First-principles data

C$_{24}$H$_{26}$CuO$_4$ (P-1, triclinic) by r²SCAN+rVV10 => effective mass of holes at 17° to the bc-plane normal 34 m_0
Tl$_3$Sr$_2$PaSe$_6$ (C2/m, monoclinic) by r²SCAN+rVV10 => valence-band hole effective mass at an angle of 9° to the reciprocal axis c* 0.37 m_0, m$_h$* (9° from a) 0.84 m_0, b-axis hole effective mass 0.88 m_0